crystal, symmetry, case, theory, remark, result
orthorhombic SrLiBS3, "Pnma, #62", "(100) face, half a layer of Li termination above S, from the bulk band edges", r²SCAN, -, surface ionization potential 5.44 eV
orthorhombic CdHgS2, "Pmn21, #31", "(010) face, CdS termination above CdS, from the bulk band edges", r²SCAN+rVV10, -, surface ionization potential 6.07 eV
tetragonal Ni2MgO4, "I41/a, #88", "(110) face, O termination above Ni2O2, from the bulk band edges", r²SCAN, -, surface ionization potential 6.16 eV
Sr2Mn2SnO8, C2/m, "(100) surface, ending in Sr over 4 O, from the bulk band edges", HSE06, -, surface ionization potential 3.49 eV
BaSnF6, R-3m, (11-20) surface, r²SCAN+rVV10, -, surface ionization potential 9.62 eV
trigonal Zn6S5Se, "P31m, #157", "(10-10) face, 5.7 Å film", r²SCAN+SOC, -, surface ionization potential 6.34 eV
C5H16Cl2MgO9P2, P-1, "(001) surface, ending in H over half a plane of H and H, from the bulk band edges", r²SCAN+rVV10, -, surface ionization potential 6.61 eV
orthorhombic K2SrCuN6O12, "Fmmm, #69", "(001) face, 2 O termination above SrCuN4O4, from the bulk band edges", r²SCAN, -, surface ionization potential 5.35 eV
trigonal CrSrTeO6, "P312, #149", "(0001) face, half a layer of Sr termination above 3 O, from the bulk band edges", r²SCAN, -, surface ionization potential 3.68 eV
Tl2HSBr, -, "(100) slab, about 12 Å thick (on the ordered crystal's own axes), with K for the outermost Tl", r²SCAN, -, ionization potential 4.85 eV
monoclinic PmTl3S3, "P21/m, #11", (001) face, r²SCAN+rVV10, 4f levels left out, surface ionization potential 4.79 eV
trigonal La2UO6, "P-3m1, #164", "(11-20) face, 3.9 Å film", r²SCAN+rVV10, -, surface ionization potential 5.37 eV
SrRu2O6, P-31m, "(11-20) surface, 5.2 Å film", HSEsol, -, surface ionization potential 5.92 eV
monoclinic MnC2O4·2H2O, "C2/c, #15", "(20-1) face, 2 H termination above O, from the bulk band edges", r²SCAN+U+rVV10, -, surface ionization potential 5.08 eV
Ag2GaAlS4, I-4, "(101) surface, ending in Ag over S, Ag, S and Al, from the bulk band edges", r²SCAN, -, surface ionization potential 5.99 eV
cubic TiSe2, "Fd-3m, #227", "(001) face, 5.0 Å film", optB88-vdW, -, surface ionization potential 5.76 eV